1. FePd$_{14}$Pt (Amm2, No. 38): r²SCAN states at the Fermi level per eV per atom of its element (Fe 3d) 0.42, states at the Fermi level per eV per atom of its element (Pd 4d) 1.03, states at the Fermi level per eV per atom of its element (Pt 5d) 0.96
2. VNi$_{9}$In$_{2}$ (P4/mmm, No. 123): r²SCAN states at the Fermi level per eV per atom of its element (V 3d) 0.23, states at the Fermi level per eV per atom of its element (Ni 3d) 0.64, states at the Fermi level per eV per atom of its element (In 5s) 0.048, states at the Fermi level per eV per atom of its element (In 5p) 0.093
3. SrPt$_{3}$As (I4mm, No. 107): r²SCAN states at the Fermi level per eV per atom of its element (Sr 4d) 0.43, states at the Fermi level per eV per atom of its element (Pt 5d) 0.54, states at the Fermi level per eV per atom of its element (As 4s) 0.10, states at the Fermi level per eV per atom of its element (As 4p) 0.58
4. Ni$_{14}$PtCu (Amm2, No. 38): r²SCAN states at the Fermi level per eV per atom of its element (Ni 3d) 1.06, states at the Fermi level per eV per atom of its element (Pt 5d) 0.49, states at the Fermi level per eV per atom of its element (Cu 3d) 0.33
5. Nb$_{10}$Si$_{6}$B (P$\bar{3}$1m, No. 162): r²SCAN states at the Fermi level per eV per atom of its element (Nb 4d) 0.57, states at the Fermi level per eV per atom of its element (Si 3p) 0.084, states at the Fermi level per eV per atom of its element (B 2p) 0.060
6. MnPS (P21/c): r²SCAN states at the Fermi level per eV per atom of its element (Mn 3d) 0.31, states at the Fermi level per eV per atom of its element (P 3p) 0.029, states at the Fermi level per eV per atom of its element (S 3p) 0.022
7. YSc2Cu (Cmcm): r²SCAN states at the Fermi level per eV per atom of its element (Y 4d) 0.62, states at the Fermi level per eV per atom of its element (Sc 3d) 0.75, states at the Fermi level per eV per atom of its element (Cu 3d) 0.053
8. LaIr2Ge2 (I4/mmm): r²SCAN states at the Fermi level per eV per atom of its element (La 5d) 0.45, states at the Fermi level per eV per atom of its element (La 4f) 0.089, states at the Fermi level per eV per atom of its element (Ir 5d) 0.25, states at the Fermi level per eV per atom of its element (Ge 4s) 0.027, states at the Fermi level per eV per atom of its element (Ge 4p) 0.15